[r2SCAN] monoclinic AuV2 [C2/m, No. 12], -0.8% uniaxial strain along [001]: longest Au bond length in the first coordination shell = 3.286 Å, average lateral strain = 0.319 %
[r2SCAN] tetragonal Co4Ge3La2P [P4mm, No. 99]: germanium 4s occupation number per atom = 1.4, barycentre of the filled part of the Ge 4s band referenced to the Fermi energy = -9.07 eV, germanium 4p occupation number per atom = 3.0, barycentre of the filled part of the Ge 4p band referenced to the Fermi energy = -3.23 eV, phosphorus 3p occupation number per atom = 3.7, barycentre of the filled part of the P 3p band referenced to the Fermi energy = -4.34 eV